{"formula": "intermetallic YNi4Pt", "sg": "Cmmm, No. 65", "xc": "r2SCAN + SOC", "magnetic hardness parameter κ": 3.49, "upper bound on (BH)_max [kJ/m³]": 12, "spin magnetisation [T]": 0.25}